Computed values

Formula, Functional, Relative energy (starting structure = 0) [eV]
"Si: the Si(001) surface with 1 F, 1 Si and 1 H added, structure 3e5430", r²SCAN, -1.49